Simulation summary

Crystal  Symmetry  System  Functional  Remark  Result
La5Tl3  No. 140  -  DFT (r2SCAN)  -  partial DOS of La 5d states at E_F per eV and La atom 0.75; partial DOS of La 4f states at E_F per eV and La atom 0.076; partial DOS of Tl 6s states at E_F per eV and Tl atom 0.016; partial DOS of Tl 6p states at E_F per eV and Tl atom 0.43
PbCl2  No. 11  (100) biaxial strain, ε = +1%  SevenNet-l3i5 (machine-learned potential)  -  frequency of the lowest Γ-point optical mode (negative values denote imaginary frequencies) 32.97 cm⁻¹
K2NaBP2  No. 12  evaluated at temperature T = 300 K  r2SCAN+rVV10  -  upper cut-off frequency enclosing 50% of the integrated spectral thermal conductivity κ(ω) for 100 nm grains 56 cm⁻¹; upper cut-off frequency enclosing 90% of the integrated spectral thermal conductivity κ(ω) for 100 nm grains 129 cm⁻¹
LaZn3Al  No. 107  -  DFT (r2SCAN)  -  ρ_ph(300 K) in the ab plane 18.43 uOhm cm; phonon-limited resistivity along the c axis at 300 K 18.61 uOhm cm; λ_e-ph 0.422; electronic MFP λ_e (T = 300 K) 7.810 nm
AgAuCu2In8  No. 139  -  DFT (r2SCAN)  -  DOS within ~0.4 eV of E_F 0.337 states/eV per atom; ΔE_mix vs. P4/mmm AuCuIn4 and P4/mmm AgCuIn4 0.952 meV per atom
PbTaNbO6  No. 163  -  DFT (r2SCAN)  -  mean atomic volume 15 A^3/atom
YV6S8  No. 148  -  DFT-PBEsol  -  ΔH_f -1.2 eV/atom
Ba2Ta6O15(TeO3)2  C2/m  (20-1) surface, ending in half a plane of O over O  DFT (r2SCAN)  -  energy of occupied surface states above the valence band maximum 0.56 eV; half the trace of the surface stress tensor (tensile positive) 0.8 N/m
USbS  P4/nmm  -  DFT (r2SCAN)  -  unscreened free-carrier plasma energy ħω_p 4.18 eV; smallest principal value of unscreened ħω_p 0.61 eV; lowest bulk plasmon energy 16.56 eV; solar absorptance of an opaque sample 50 %; hyperbolic bandwidth 0.61 eV
RbZnGaBr6  No. 149  -  RS-DDH  -  calculated lowest direct band-gap energy E_dir 4.893 eV
Na3Au3Sb2  R-3m  -  hybrid DFT (HSE06)  -  calculated energy gap 0.0 eV
In0.54Zn0.29Al0.11Ga0.06Ox glass  -  -  DFT (r2SCAN)  a learned potential made the glass  static relative permittivity 14.555